SiO₂(110) (I4̄2d) grown on CaCN₂(011̄2) was studied in r2SCAN+rVV10 with HSE06 band edges, where its band offset VBM(SiO₂) − VBM(CaCN₂) equals -2.94 eV and its band offset CBM(SiO₂) − CBM(CaCN₂) equals 0.04 eV. ScNiBi(110) grown on AlP(110) was studied in r2SCAN+rVV10 with HSE06 band edges, where its band offset VBM(ScNiBi) − VBM(AlP) equals 1.67 eV and its band offset CBM(ScNiBi) − CBM(AlP) equals -0.39 eV. Within r2SCAN+rVV10 with HSE06 band edges, KLaO₂(101̄4) grown on CaS(100) is found to have a band offset VBM(KLaO₂) − VBM(CaS) of -0.0220 eV and a band offset CBM(KLaO₂) − CBM(CaS) of 1.71 eV. P63/mmc MoSe2(0001) on Fm-3m SnTe(111) was studied in r2SCAN+rVV10 with HSE06 band edges, where its band offset VBM(MoSe₂) − VBM(SnTe) equals -1.19 eV and its band offset CBM(MoSe₂) − CBM(SnTe) equals -0.0435 eV.